Calculated properties

Q: What does PET-OMat-S (machine-learned potential) give for Mn7Al2 (P-3m1)?
A: The lowest optical phonon at the zone centre (negative if imaginary) is 129.5 cm⁻¹.

Q: What does HSE06 give for PdBaGe (P2₁3)?
A: The computed band gap is 0.00 eV.

Q: What does r2SCAN give for Y₂CaS₄ (Cmcm)?
A: The elastic constant (C44) is 32.1 GPa, the elastic constant (C55) is 19.8 GPa and the elastic constant (C66) is 48.0 GPa.

Q: What does r2SCAN give for the 193Ir Mössbauer effect in Sn₃IrCa₃ (C2/m)?
A: The isomer shift against Ir metal (Ir) is 0.03 mm/s.

Q: What does r2SCAN give for Cr₂MgSe₄ (Fd-3m) (300 K)?
A: The lattice thermal conductivity is 13 W/(m K), the isotopically pure lattice thermal conductivity is 14 W/(m K), the lattice thermal conductivity in 100 nm grains is 5.5 W/(m K), the lattice thermal diffusivity is 7.4 mm²/s, the isochoric heat capacity is 1.75 MJ/(m³ K) and the heat capacity weighted anharmonic linewidth percent of frequency is 0.53.

Task: estimate the r2SCAN result for BaGa2GeS6 (P1) (at 300 K).
Answer: frequency below which heat is carried (50%) 33 cm-1 and frequency below which heat is carried (90%) 147 cm-1

Task: estimate the r2SCAN result for the V_Ra⁰ defect in SnAg₂RaSe₄ (I222) (32-atom supercell).
Answer: mean outward shift of the defect site's first shell of neighbours 0.005 Å and largest shift of a host atom 0.342 Å

Q: What does r2SCAN give for Cr₂ScNa₃S₆ (C2/m)?
A: The net magnetic moment is 0.00 μB per atom.

Q: What does optB88-vdW give for Ag₂AuZr (I-4m2) (remark: doubtful: it includes the strain energy of another functional's geometry)?
A: The formation energy is -0.24 eV per atom.

Q: What does r2SCAN with HSE06 band edges give for the V_Ag defect in InBi₂AgS₅ (Cmc2₁) (growth conditions most conducive to defect formation)?
A: The formation energy with Fermi level in mid gap is 0.25 eV.

Q: What does r2SCAN+rVV10 give for MnCu₂SiTe₄ (I-42m)?
A: The field gradient Vzz (Cu) is -0.59 ×10²¹ V/m², the field gradient's asymmetry (Cu) is 0.02, the quadrupole coupling size (Cu) is 3.14 MHz, the highest NQR line (Cu) is 1.57 MHz, the field gradient Vzz (Mn) is 2.30 ×10²¹ V/m² and the field gradient's asymmetry (Mn) is 0.01.

Task: estimate the HSE06 result for gadolinium mononitride (Fm-3m).
Answer: computed gap of one spin 1.79 eV

Task: estimate the PET-OMat-S+D3(BJ) (machine-learned potential) result for Sc3Ga2Al2N7 (R3m) (+2.4% uniaxial strain along [11-20]).
Answer: energy relative to the unstrained cell 6.187 meV/atom and uniaxial stress, positive in tension 8.250 GPa

Task: estimate the r2SCAN result for Al₂AsO₇H₃ (C2/m).
Answer: distance to the next valence band 0.01 eV

Task: estimate the r2SCAN result for PdLaGe₂ (Cmcm).
Answer: rms displacement at 298 K (La, a) 0.082 Å, rms displacement at 298 K (La, b) 0.085 Å, rms displacement at 298 K (La, c) 0.085 Å, rms displacement at 298 K (Pd, a) 0.094 Å, rms displacement at 298 K (Pd, b) 0.085 Å and rms displacement at 298 K (Pd, c) 0.090 Å

Task: estimate the r2SCAN+rVV10 result for TaSe₂S (Cmcm).
Answer: mean interband ε2 from 800 to 2500 nm 10

Task: estimate the r2SCAN result for LaSbO (I4/mmm).
Answer: quadrupole coupling size (Sb) 552 MHz, highest NQR line (Sb) 165 MHz, field gradient Vzz (O) 0.06 ×10²¹ V/m², field gradient's asymmetry (O) 0.00, quadrupole coupling size (O) 0.037 MHz and highest NQR line (O) 0.011 MHz

Task: estimate the r2SCAN+U result for KNaNp2Br8 (P-1).
Answer: energy above hull 57 meV/atom and density 4.39 g/cm³

Q: What does r2SCAN+rVV10 give for NpYRb₂Te₄ (P2/m)?
A: The hole mass (at 10° from a) is 0.66 m_e, the hole mass (along b) is 1.7 m_e and the hole mass (at 10° from the normal to the ab plane) is 3.5 m_e.

Q: What does r2SCAN give for Ag₃MgLa₄ (Pmmm)?
A: The elastic constant (C44) is 9.0 GPa, the elastic constant (C55) is 23.2 GPa and the elastic constant (C66) is 27.3 GPa.

Q: What does r2SCAN give for Al₂AuMgLa (Imm2)?
A: The states at the Fermi level per eV per atom of its element (La 5d) is 1.06, the states at the Fermi level per eV per atom of its element (La 4f) is 0.087, the states at the Fermi level per eV per atom of its element (Au 5d) is 0.083 and the states at the Fermi level per eV per atom of its element (Al 3p) is 0.37.

Q: What does r2SCAN give for ZnPd₉Hf₂ (P4/mmm)?
A: The mean Bader basin volume (Hf) is 12.3 Å³, the mean Bader basin volume (Pd) is 16.5 Å³ and the mean Bader basin volume (Zn) is 11.8 Å³.

Task: estimate the r2SCAN+rVV10 with HSE06 band edges result for the cubic CuI(110)/ScTaO₄(110) interface.
Answer: valence offset (film less substrate) 3.11 eV and conduction offset (film less substrate) -0.128 eV

Q: What does r2SCAN give for NpAcPO₂ (Cmcm)?
A: The net magnetic moment is 0.60 μB per atom.

Task: estimate the HSE06 result for KNa2BN2 (I4/mmm).
Answer: computed least direct gap 3.50 eV

Task: estimate the r2SCAN+rVV10 result for Ca2ZnSbAs (P21/m).
Answer: nearest neighbours (Zn–As) 2.33 Å, nearest neighbours (Zn–Sb) 2.63 Å and nearest neighbours (Ca–As) 2.85 Å

Task: estimate the r2SCAN result for GaSrB₂O₆ (R-3).
Answer: lowest optical phonon at the zone centre (negative if imaginary) 125.6 cm⁻¹

Task: estimate the HSE06 result for ordered RhPdSb₀.₅As₀.₅ (P4mm) (ε_[110] = +1%, uniaxial).
Answer: computed band gap 0.00 eV

Q: What does r2SCAN give for ordered NiPtGe₀.₅Si₀.₅ (P4mm)?
A: The elastic constant (C11) is 278 GPa, the elastic constant (C12) is 178 GPa, the elastic constant (C13) is 167 GPa, the elastic constant (C33) is 366 GPa, the elastic constant (C44) is 53.3 GPa and the elastic constant (C66) is 84.8 GPa.

Task: estimate the r2SCAN result for MoNb₈Ti₂ (C2/m).
Answer: elastic constant (C11) 223 GPa, elastic constant (C12) 145 GPa, elastic constant (C13) 130 GPa, elastic constant (C22) 227 GPa, elastic constant (C23) 139 GPa and elastic constant (C33) 237 GPa

Task: estimate the r2SCAN result for Sn₄Au₃PtBa₂ (P-4m2).
Answer: absorption of a small sphere in water (400 to 700 nm) 23 μm²/μm³ and absorption of a small sphere in water (700 to 1350 nm) 6.2 μm²/μm³

Task: estimate the r2SCAN+rVV10 and r2SCAN result for digallium tritelluride (Imm2).
Answer: largest longitudinal e 0.23 C/m², largest longitudinal d 3.9 pC/N, largest shear d 7.2 pC/N, size of hydrostatic d 4.7 pC/N, largest longitudinal g 37.3 mV m/N and largest thickness coupling k2 0.8 %